Computed values

the ilmenite-type CaSnO3(10-14)/CuGaSe2(110) heterojunction, fit 2 was studied in r2SCAN+rVV10 with HSE06 band edges, where its band offset VBM(CaSnO3) − VBM(CuGaSe2) equals -2.85 eV and its band offset CBM(CaSnO3) − CBM(CuGaSe2) equals 0.589 eV. the YBO3(100)/TiO2(110) (P4_2/mnm) heterojunction was studied in r2SCAN+rVV10 with HSE06 band edges, where its band offset VBM(YBO3) − VBM(TiO2) equals -0.254 eV and its band offset CBM(YBO3) − CBM(TiO2) equals 3.49 eV. the SrSe(100)/HfS2(0001) heterojunction was studied in r2SCAN+rVV10 with HSE06 band edges, where its band offset VBM(SrSe) − VBM(HfS2) equals 1.43 eV and its band offset CBM(SrSe) − CBM(HfS2) equals 2.52 eV. R-3m Ca2AsI(10-14) on P-4m2 HgCdTe2(100) [zincblende (110)] was studied in r2SCAN+rVV10 with HSE06 band edges, where its band offset VBM(Ca2AsI) − VBM(HgCdTe2) equals 0.02 eV and its band offset CBM(Ca2AsI) − CBM(HgCdTe2) equals 1.69 eV.